[r2SCAN+rVV10] Tl2Cu2ZrS4 (P4_2/mcm): unit cell volume (18 atoms) = 406.4 Å³
[DFT (PBEsol)] BeZn3Se4 (R3m): cell volume V (hexagonal axes, Z = 3) = 503.7 Å³
[optB86b-vdW] MgInS2Br (R-3m): conventional cell volume (hexagonal axes) = 683.1 Å³, number of formula units Z = 6
[r2SCAN meta-GGA] Y4(Te4O10)(SO4)4 (P-1): conventional cell volume (Z = 1) = 574.6 Å³